Simulation summary

compound; symmetry; method; unit cell volume (12 atoms) [Å³]; volume per atom [Å³]
In2GaNAs2; P3m1, No. 156; DFT-PBE; 276.7; 23.06